Simulation summary

PET-OMAD-S (machine-learned potential) run on Ga4NPAs2 [C2] finished: unit cell volume (32 atoms) = 598.9 Å³
r2SCAN+rVV10 run on C17H12BrFN2O2 [P-1] finished: cell volume = 730.1 Å³, number of formula units Z = 2
r2SCAN+rVV10 run on sodium indium telluride NaInTe2 [I-42d] finished: conventional cell volume = 594.6 Å³, number of formula units Z = 4
PBE run on manganese iridium oxide Mn3IrO [P-4m2] finished: conventional cell volume = 122.7 Å³, number of formula units Z = 2